Calculated properties

With PBEsol, we obtain for Al5Sb3As2 [Cm] (+2.25% biaxial strain in the (001) plane, other dimensions held) (remark: without LO-TO splitting) a highest Γ-point phonon frequency of 326 cm^-1.
With r2SCAN, we obtain for SrPt(SO4)2 [C2/m, no. 12] an energy separation between the two highest valence bands of 0.26 eV.
Calculations on Sc3MgCo [P21/m] with r2SCAN yield a stiffness coefficient c11 of 106 GPa, a stiffness coefficient c12 of 32.5 GPa, a stiffness coefficient c13 of 23.5 GPa, a stiffness coefficient c22 of 88.6 GPa, a stiffness coefficient c23 of 34.2 GPa and a stiffness coefficient c33 of 111 GPa.
With r2SCAN, we obtain for the 189Os Mössbauer spectrum of CuOsF6 [P-1, no. 2] a δ(Os) relative to the ¹⁸⁹Ir source of 1.35 mm/s.
Calculations on hole carriers in Pd3S [Cmcm, no. 63] with r2SCAN + spin-orbit coupling (remark: The undoped crystal's own electrons and holes change the coefficient by 10 μV/K or more up to 10²¹ per cm³ at 300 K, up to 10²¹ at 600 K and up to 10²¹ at 900 K, and the second set's often at heavier doping and lower temperature too. Those values, of which some even have their sign reversed, hang on the overlap, and on giving electrons and holes the same relaxation time. r2SCAN can close a real gap. HSE06 gives these bands no gap) yield a max. power factor/τ (T = 300 K) of 1.7 ×10¹⁰ W/(m K² s) and a max. power factor/τ (T = 600 K) of 0.50 ×10¹⁰ W/(m K² s).
Calculations on AlGePN4 [I212121, no. 24] (temperature: 300) with Boltzmann equation in the hybrid HSE06 yield an average lattice thermal conductivity at 300 K from the Boltzmann transport equation (HSE06) of 72.78 W m⁻¹ K⁻¹, a min. principal κL (300 K, BTE, HSE06) of 65.04 W m⁻¹ K⁻¹, a κph anisotropy ratio (max/min, 300 K, HSE06-BTE) of 1.18, an average phonon linewidth as a percentage of frequency at 300 K from a BTE calculation at the HSE06 level of 0.29 % and a relative coherence contribution to the lattice thermal conductivity at 300 K (BTE, HSE06) of 0.25 %.
With r2SCAN, we obtain for NiCuIn3 [Imma, no. 74] an In 5p electron count per atom (filled states) of 2.2 and a centre of gravity of the occupied In 5p states with respect to the Fermi energy of -3.77 eV.
Calculations on free carriers (electrons) in Ca3La4O9 [R3, no. 146] with HSE06 + spin-orbit coupling yield a Seebeck coefficient at 300 K and a carrier concentration of 1e+18 cm⁻³ of -409 uV/K, a Seebeck coefficient at 300 K and a carrier concentration of 1e+19 cm⁻³ of -218 uV/K and a Seebeck coefficient at 300 K and a carrier concentration of 1e+20 cm⁻³ of -71 uV/K.
Calculations on BaAsO3 [P1] with HSE06 yield an electronic part of the relative permittivity (εel) of 2.97, a refractive index n of 1.72, a birefringence magnitude of 0.060, a below-bandgap Fresnel reflectance of 0.070 and an αel of 8.74 Å³ per formula unit.
Calculations on MnBi2AlO6 [R3] with PBEsol+DMFT yield a maximum long-time d-shell magnetic moment in the paramagnetic phase of 3.860 μB and a largest unscreened (instantaneous) d-shell local moment of 3.936 μB.
Calculations on RbCaF3 [Pm-3m] with HSE06+D3 yield a bulk modulus B of 55 GPa. Experiment gives it a bulk modulus of 50.33 GPa (cubic perovskite, 298 K, adiabatic, from single-crystal elastic constants, ultrasonic pulse).
With PET-MAD-S 1.6 (machine-learned potential), we obtain for KTlAu2I4 [I222, no. 23] ((010) in-plane biaxial strain of -3.6%) an atomic volume of 37 Å^3/atom.
With r2SCAN+rVV10, we obtain for TcSO6F [P21/c] a bulk modulus B of 16 GPa.
Calculations on MgTiRuRh [F-43m] with r2SCAN yield an atomic volume of 14 Å^3/atom.
Calculations on Bi2NbO5Cl [P-1, no. 2] with r2SCAN+D4 yield a modulus of elasticity in shear of 42 GPa and a tensile modulus of 104 GPa.
With HSE06, we obtain for the point defect N_O in a-La–Al–O (20 at.% La, 20 at.% Al and 60 at.% O) (site-to-site average) (remark: this method missed its lab check; a learned potential made the glass; only 2 of 6 sites gave a value) a vertical defect level above Ev, charge state +1 to 0 of 3.98 eV and a vertical transition level (+1 → 0), depth below the conduction band minimum of 1.23 eV.